## antiperovskite Co$_{3}$CuN
r2SCAN meta-GGA results
C$_{v}$(50 K): 19.5 J/(mol K)
C$_{v}$(100 K): 58.5 J/(mol K)
C$_{v}$(200 K): 90.0 J/(mol K)
C$_{v}$(298 K): 104.0 J/(mol K)
C$_{v}$(600 K): 118.0 J/(mol K)
C$_{v}$(1000 K): 122.0 J/(mol K)

## RbNaAlF$_{6}$ in P312, No. 149
r2SCAN meta-GGA results
E_above_hull: 125 meV per atom
crystal binding energy relative to isolated atoms: 4.20 eV/atom
electronic density of states at the Fermi level N(E$_{F}$): 1.30 per eV per atom
bare Sommerfeld coefficient: 27.54 mJ/(mol K²)
crystal density: 2.68 g/cc

## Y$_{4}$NS$_{2}$ in R$\bar{3}$m, No. 166
r2SCAN meta-GGA results
E_above_hull: 19 meV per atom
crystal binding energy relative to isolated atoms: 5.72 eV/atom
electronic density of states at the Fermi level N(E$_{F}$): 0.27 per eV per atom
bare Sommerfeld coefficient: 4.48 mJ/(mol K²)
crystal density: 4.88 g/cc

## MoB in I4$_{1}$/amd, No. 141
r²SCAN with the coupling to phonons results
linear specific heat coefficient γ$_{el}$ (r2SCAN, incl. any SOC correction): 2.03 mJ/(mol K²)
experiment: MoB (phase not stated): Sommerfeld coefficient 2.32 mJ/(mol K²)

## anti-K2NiF4-type K$_{4}$OBr$_{2}$
r²SCAN+rVV10 results
phonon entropy S$_{ph}$(50 K): 63.0 J/(mol K)
phonon entropy S$_{ph}$(100 K): 142.1 J/(mol K)
phonon entropy S$_{ph}$(200 K): 244.3 J/(mol K)
phonon entropy S$_{ph}$(298 K): 310.1 J/(mol K)
phonon entropy S$_{ph}$(600 K): 429.1 J/(mol K)
phonon entropy S$_{ph}$(1000 K): 518.0 J/(mol K)

## HfZr$_{2}$In in P4/mmm, No. 123
r2SCAN meta-GGA results
E_above_hull: 50 meV per atom
crystal binding energy relative to isolated atoms: 5.25 eV/atom
electronic density of states at the Fermi level N(E$_{F}$): 0.91 per eV per atom
bare Sommerfeld coefficient: 8.56 mJ/(mol K²)
crystal density: 8.70 g/cc
formation energy with SOC: -0.217 eV/atom

## Ba$_{2}$TaSe$_{2}$S$_{2}$ in I4/mmm, No. 139
r²SCAN+rVV10 results
E_above_hull: 16 meV per atom
crystal binding energy relative to isolated atoms: 5.37 eV/atom
electronic density of states at the Fermi level N(E$_{F}$): 0.26 per eV per atom
bare Sommerfeld coefficient: 4.27 mJ/(mol K²)
crystal density: 5.96 g/cc
formation energy with SOC: -1.895 eV/atom

## MnPd$_{5}$Si in P4/mmm, No. 123
r2SCAN meta-GGA results
E_above_hull: 3 meV per atom
crystal binding energy relative to isolated atoms: 4.60 eV/atom
electronic density of states at the Fermi level N(E$_{F}$): 0.25 per eV per atom
bare Sommerfeld coefficient: 4.13 mJ/(mol K²)
crystal density: 9.71 g/cc

## ScSe in P6$_{3}$/mmc, No. 194
DFT (PBEsol) results
entropy at 298.15 K: 63.82 J/(mol K)

## La$_{6}$Pt$_{5}$Au in C2/m, No. 12
r2SCAN meta-GGA results
E_above_hull: 27 meV per atom
crystal binding energy relative to isolated atoms: 5.80 eV/atom
electronic density of states at the Fermi level N(E$_{F}$): 0.51 per eV per atom
bare Sommerfeld coefficient: 14.4 mJ/(mol K²)
crystal density: 10.08 g/cc
formation energy with SOC: -1.138 eV/atom

## ScTi$_{3}$In$_{3}$ in P6$_{3}$/m, No. 176
r2SCAN meta-GGA results
E_above_hull: 69 meV per atom
crystal binding energy relative to isolated atoms: 3.87 eV/atom
electronic density of states at the Fermi level N(E$_{F}$): 0.51 per eV per atom
bare Sommerfeld coefficient: 8.47 mJ/(mol K²)
crystal density: 6.29 g/cc

## Sr$_{3}$In$_{4}$Ge$_{2}$ in C2/m, No. 12
r2SCAN meta-GGA results
E_above_hull: 37 meV per atom
crystal binding energy relative to isolated atoms: 3.09 eV/atom
electronic density of states at the Fermi level N(E$_{F}$): 0.19 per eV per atom
bare Sommerfeld coefficient: 4.14 mJ/(mol K²)
crystal density: 5.61 g/cc